Compound & Space group & Theory & Energy above hull [meV/atom] & Cohesive energy [eV/atom] & States at Fermi level [per eV per atom] & Unenhanced Sommerfeld coefficient [mJ/(mol K²)] & Density [g/cm³] & Formation energy with spin-orbit coupling [eV/atom] \\
\hline
monoclinic AuCsTl & P2$_1$/c & r2SCAN meta-GGA & 42 & 2.31 & 0.49 & 3.48 & 7.86 & -0.236 \\